Calculated properties

sodium tetrafluoroberyllate (P21/c, no. 14) by r2SCAN => modulus of rigidity (G) 19 GPa, tensile modulus 50 GPa
VAsTe4 (C2/m) by r2SCAN+rVV10 => stiffness matrix element C46 -2.0 GPa
vacancy-ordered double perovskite Cs2SnCl6 (Fm-3m), temperature: 300 by Boltzmann equation in PET-MAD, on a structure that the potential relaxed and DFT didn't => average lattice thermal conductivity at 300 K from the Boltzmann transport equation with a machine-learned potential 0.48 W/m·K, κ_ph at 300 K along the most thermally conductive direction, from the BTE using a machine learning potential (MLP) 0.48 W/m·K, smallest principal value of the MLIP-based BTE lattice thermal conductivity tensor at 300 K 0.48 W/m·K, lattice thermal conductivity anisotropy ratio κ_max/κ_min at 300 K (BTE, machine-learned potential) 1.00, average isotopically pure lattice thermal conductivity at 300 K (BTE, machine-learning potential) 0.49 W/m·K, mean ratio of phonon linewidth to phonon frequency at 300 K from the Boltzmann equation with MLIP force constants 7.96 %
CaLa3Y3 (P-1) by r2SCAN => V_zz(Ca) 0.67 ×10²¹ V/m², Ca-site field-gradient asymmetry parameter 0.73, modulus of the calcium nuclear quadrupole coupling e²Qq/h 0.663 MHz, highest-frequency Ca NQR line 0.134 MHz
LiBeBO3 (P-1, no. 2), at T = 300 K by r2SCAN => ω at 50% κ_ph accumulation (100 nm grains) 141 cm⁻¹, ω at 90% κ_ph accumulation (100 nm grains) 330 cm⁻¹
NbNi5Pt6 (Cmmm, no. 65) by r2SCAN => magnetization 0.33 T, spin polarization at the Fermi level -56 %
MoW3Pt4 (Fmm2, no. 42) by PBEsol => density of states N(E) averaged over approximately E_F ± 0.4 eV 0.630 states/eV per atom, ΔH_mix relative to MoPt (Pmma) and WPt (Pmma) -2.776 meV/atom
TlCoTc2O8 (C2/m, no. 12) by r2SCAN+U => V_zz(Tc) 6.48 ×10²¹ V/m², Tc-site field-gradient asymmetry parameter 0.53, modulus of the technetium nuclear quadrupole coupling e²Qq/h 20.2 MHz, highest-frequency Tc NQR line 3.29 MHz
TlPd3O4 (Fm-3m, no. 225), conduction electrons by HSE06+SOC => Seebeck coefficient (1e+18 cm⁻³ doping, 300 K) -426 uV/K, Seebeck coefficient (1e+19 cm⁻³ doping, 300 K) -235 uV/K, Seebeck coefficient (1e+20 cm⁻³ doping, 300 K) -86 uV/K, Seebeck coefficient (1e+21 cm⁻³ doping, 300 K) -19 uV/K
Sc6O2N (R-3, no. 148) by r2SCAN => interstitial electron count per f.u. 0.19
Y2NiIr4Ga3 (P-4m2, no. 115) by r2SCAN => V_zz(Y) 2.58 ×10²¹ V/m², Y-site field-gradient asymmetry parameter 0.66, V_zz(Ni) 2.69 ×10²¹ V/m², Ni-site field-gradient asymmetry parameter 0.00, modulus of the nickel nuclear quadrupole coupling e²Qq/h 10.6 MHz, highest-frequency Ni NQR line 5.28 MHz
C5H7BrO2Pd (P-1, no. 2) by r2SCAN+rVV10 => stiffness matrix element C44 7.1 GPa, stiffness matrix element C55 7.4 GPa, stiffness matrix element C66 11.5 GPa, stiffness matrix element C14 -1.1 GPa, stiffness matrix element C15 -1.4 GPa, stiffness matrix element C16 1.9 GPa
C26H8Br2F14N2O4 (P-1, no. 2), under an applied pressure of 0.5 GPa by r2SCAN+rVV10 (remark: doubtful) => hole eff. mass (directional harmonic avg.) 4.823 m0
Cs3Sb2Br9 (P-3m1) by r2SCAN+rVV10 shifted to the HSE06 gap => static refractive index n(0) 2.18, ion-clamped dielectric constant 4.77, refractive index at 589 nm 2.44, optical birefringence (λ → ∞) 0.008, Δn(589 nm) 0.018, direct absorption onset at α = 1 μm⁻¹ 2.43 eV
Na2CdSiS4 (I-4, no. 82) by r2SCAN => cell volume per atom 24 Å³/atom
LaAgOSe (P4/nmm, no. 129) by r2SCAN => compression modulus 74 GPa
Cs3GaO3 (P21/c, no. 14) by r2SCAN => ρ 5.17 g/cm³, energy relative to competing phases -87 meV/atom, cohesive energy E_c 3.62 eV/atom
Ca26RuC27Se9 (P3m1) by HSE06 => calculated electronic band gap E_g with SOC included 1.80 eV, ρ 3.06 g/cm³, energy relative to competing phases 124 meV/atom
La3VN5 (I4/mcm) by r2SCAN (remark: metallic, and in good metals electrons carry most of the heat) => Pugh ratio (K/G) 2.26, longitudinal sound velocity 5.64 km s⁻¹, transverse elastic wave velocity v_t 2.98 km s⁻¹, mean sound velocity v_m 3.33 km s⁻¹, Debye temp. 401 K, minimum lattice thermal conductivity κ_min 1.1 W/m·K
K3NaHf2Se6 (C2/m) by r2SCAN+rVV10 => m_e* (12° from a*) 0.73 m0, m_e*[010] 1.1 m0, effective electron mass at 12° to the c direction 1.3 m0
half-Heusler YNiBi (F-43m) by PBEsol => cell volume per atom 22 Å³/atom
BaCu2O2 (I41/amd) by r2SCAN => modulus of rigidity (G) 23 GPa, tensile modulus 62 GPa
Hf5Sb9 (P4/n, no. 85) by r2SCAN => 5d-projected electron count per Hf site in the occupied bands 3.2, E_F-referenced center of mass of the occupied Hf 5d partial DOS -2.53 eV, 5s-projected electron count per Sb site in the occupied bands 1.6, E_F-referenced center of mass of the occupied Sb 5s partial DOS -9.52 eV, 5p-projected electron count per Sb site in the occupied bands 3.4, E_F-referenced center of mass of the occupied Sb 5p partial DOS -3.12 eV
Sc(BH4)3 (Fm-3c) by r2SCAN => CBM effective mass 1.30 m0
MnAsO4 (Cmmm) by r2SCAN+U => hull distance 23 meV/atom, ρ 5.31 g/cm³
Hf0.58Al0.42Ox glass by r2SCAN+rVV10 (remark: a learned potential made the glass) => mass density 7.508 g/cm³, tensile modulus 155.589 GPa, average cation coordination 5.826, mean bond length 2.012 Å, ΔE_f -3.533 eV/atom
V2Rh3 (001) surface (Immm, no. 71), 20.6 Å slab by r2SCAN => mean nearest-neighbor separation 2.568 Å, height difference between the highest and lowest nuclei in the film 19.21 Å, minimum interatomic distance 2.542 Å
Na2Ni7O14 (R-3, no. 148) by r2SCAN+U => total magnetic moment per atom 0.0 μB/atom
Pnma GdScO3(001) on Fm-3m NaCl(110), fit 3 by r2SCAN+rVV10 with HSE06 band edges (remark: 4f levels left out) => E_v(GdScO3) - E_v(NaCl) 1.49 eV, E_c(GdScO3) - E_c(NaCl) 1.09 eV
Zn2TeSe (I-42d, no. 122), conduction electrons by HSE06+SOC => (PF/τ)_max (300 K) 1.4 ×10¹⁰ W/(m K² s), (PF/τ)_max (600 K) 3.9 ×10¹⁰ W/(m K² s), (PF/τ)_max (900 K) 8.3 ×10¹⁰ W/(m K² s)
Ca2Cu3Ga (Cm) by r2SCAN => density of states N(E) averaged over approximately E_F ± 0.2 eV 0.525 states/eV per atom, isotropically averaged Drude plasma energy 3.728 eV, bulk resistivity × MFP, directional mean 16.06 10⁻¹⁶ Ω m²
high quartz (silica) by r2SCAN => ρ 2.44 g/cm³, energy relative to competing phases 10 meV/atom, cohesive energy E_c 6.46 eV/atom [observed: density = 2.533 g/cm³ (β-quartz), cohesive energy = 1859 kJ/mol (β-quartz, 873 K, enthalpy of atomisation from thermochemical data)]